Computed values

## amorphous Co68Ta6B26 (at.%)
r2SCAN results
remark: a learned potential made the glass
specific mass: 9.17 g cm⁻³